[DFT-PBE] AuGeSc (P63mc), under biaxial strain of +1% in the (0001) plane: strain-induced change in total energy = 2.744 meV per atom, mean in-plane stress σ∥ (positive = tensile) = 2.341 GPa
[rigid-ion Morse (force field)] ordered Mg0.5Zn0.5O (P-6m2), under biaxial strain of +1% in the (0001) plane: strain-induced change in total energy = 1.849 meV per atom, mean in-plane stress σ∥ (positive = tensile) = 2.616 GPa